First-principles data

Compound & Symmetry & Theory & Result \\
\hline
monoclinic Na4GeCS6 & Cm & DFT (PBE) & volume of the conventional unit cell (Z = 2) 586.4 Å³ \\
ZrTiCu & Cmmm & DFT (r2SCAN) & volume of the unit cell 207.7 Å³; number of atoms in the cell 12 \\
klockmannite CuSe & P63/mmc & optB88-vdW & unit-cell volume 247.1 Å³; number of formula units Z 6 \\
cubic Ca6GeO8 & Fm-3m & PET-OMat-S+D3(BJ) (machine-learned potential) & volume of the conventional unit cell 834.3 Å³; number of atoms in the cell 60 \\
delta′-NbN & P63/mmc & DFT (PBEsol) & volume of the unit cell 41.70 Å³; number of atoms in the cell 4 \\
SrRu2O6 & P-31m & r2SCAN+rVV10 & unit cell volume 122.0 Å³; number of formula units Z 1; volume per atom 13.56 Å³ \\
rhombohedral Lu4Sr3O9 & R3 & hybrid DFT (HSE06) & cell volume V (hexagonal axes) 745.3 Å³; number of atoms in the cell 48; volume per atom 15.53 Å³ \\
tetragonal Mg6Th4Na2CsP6N4F & I4/mmm & DFT (r2SCAN) & unit cell volume (Z = 2) 973.9 Å³ \\
monoclinic SnCSi6 & Pm & DFT (PBEsol) & unit-cell volume 146.9 Å³; number of formula units Z 1; volume per atom 18.36 Å³ \\
orthorhombic ScCoTe & Pnma & DFT (r2SCAN) & unit cell volume (Z = 4) 211.6 Å³; volume per atom 17.63 Å³ \\
orthorhombic MoCd2LiF8 & Cmmm & r2SCAN+U & volume of the conventional unit cell 331.0 Å³; number of atoms in the cell 24 \\
orthorhombic Mg2SrGe & Pnma & DFT (r2SCAN) & cell volume (16 atoms) 416.8 Å³; volume per atom 26.05 Å³ \\